Computed values

r2SCAN+rVV10 predicts that a random alloy of Ti0.5Zr0.5S3 (P21/m) has an average nearest-neighbor distance d(Ti–S) of 2.53 Å and an average nearest-neighbor distance d(Zr–S) of 2.63 Å. PBEsol+DMFT predicts that the tantalum molybdenum oxide TaMoO$_{4}$ (I4$_{1}$md) has a calculated bandgap of 0.0 eV. LDA predicts that the Al$_\text{Ga}$ defect (2-fold site) in intermetallic CoGa$_{5}$ (I4/mcm) (substituted fraction x = 1/20) has a mean density of states in a window of roughly ±0.4 eV centred on E$_{F}$ of 0.363 states/eV per atom. r²SCAN predicts that the zirconium manganese silicide Zr$_{2}$MnSi$_{2}$ (P4/mbm) has a Drude plasma energy ħΩ_p of 2.78 eV, a Fermi-surface rms average of v$_{F}$ of 3.08 ×10⁵ m/s, a ρλ of 21.1 ×10⁻¹⁶ Ω m², a minimum unscreened plasma frequency of 2.34 eV, a highest plasma frequency ω$_{p}$ in any direction of 2.97 eV and a ρ × λ (best axis) of 18.4 ×10⁻¹⁶ Ω m². r²SCAN predicts that Co3Ni (Pmmn) has a D(E$_{F}$) of 0.54 per eV per atom. HSE06+BSE predicts that calcium pentafluoroaluminate (CaAlF$_{5}$) (Immm) (lattice parameters set to CaCoF$_{5}$ values) has a lowest direct exciton binding energy of 1.911 eV, an optical gap (lowest bright exciton) of 7.391 eV and a n(589 nm) with excitonic effects of 1.394. r²SCAN gives TaLiSiO$_{5}$ (P2$_{1}$/c) a 44 component of the elastic stiffness tensor in Voigt notation of 50.3 GPa, a 55 component of the elastic stiffness tensor in Voigt notation of 111 GPa, a 66 component of the elastic stiffness tensor in Voigt notation of 69.6 GPa, a 15 component of the elastic stiffness tensor in Voigt notation of 69.1 GPa, a 25 component of the elastic stiffness tensor in Voigt notation of -14.6 GPa and a 35 component of the elastic stiffness tensor in Voigt notation of -13.4 GPa. r²SCAN predicts that ordered Sr$_{0.25}$Ca$_{0.75}$Ag (Pmm2) (remark: metallic, and in good metals electrons carry most of the heat) has a bulk-to-shear modulus ratio of 2.36, a longitudinal wave velocity of 3.43 km/s, a transverse wave speed c$_{T}$ of 1.78 km/s, a mean acoustic wave velocity of 2.00 km/s, a Debye temperature θ$_{D}$ of 196 K and a minimum phonon thermal conductivity of 0.42 W m⁻¹ K⁻¹.